First-principles data

[a hydrogen-like model (on r2SCAN+rVV10's band mass)] Hg2ZnSe3 [Cc], interstitial H (remark: a hydrogen-like estimate): donor level below the CBM (HSE06) = 0.00 eV, deepest defect energy level above the VBM or below the CBM, whichever is closer (DFT-HSE06) = 0.00 eV
[the study of a defect in HSE06 (with r2SCAN's lattice and size correction)] monoclinic Ga3AlN4 (gallium aluminum nitride) [#6], Sb_Al: donor level below the CBM (HSE06) = 0.95 eV, deepest defect energy level above the VBM or below the CBM, whichever is closer (DFT-HSE06) = 1.02 eV